Calculated properties

Calculations on MnAl(AsO4)2 (C2) with DFT (r2SCAN) yield a bulk modulus B of 23 GPa, a modulus of rigidity (G) of 24 GPa and a Young's modulus (Y) of 53 GPa.
With DFT (r2SCAN), we obtain for Ba2CaMoO6 (Fm-3m) a bulk modulus B of 123 GPa.